When Al5PAs4 (R3m) is calculated with GGA-PBEsol, the volume of the unit cell (hexagonal axes, 30 atoms) is 670.3 Å³.